r²SCAN+U+rVV10 gives KYCuBr6 (space group C2) a total magnetic moment per formula unit of 0.00 μB.
r²SCAN+rVV10 gives CaLaMgTaO6 (space group P21) a total magnetic moment per formula unit of 0.00 μB.
r²SCAN0 predicts that BaY2CuO5 (space group Pnma) (remark: in its own antiferromagnetic order) has a total magnetic moment per formula unit of 0.00 μB.
r²SCAN+U predicts that Nb2V4O9 (space group P-1) has a total magnetic moment per formula unit of 0.00 μB.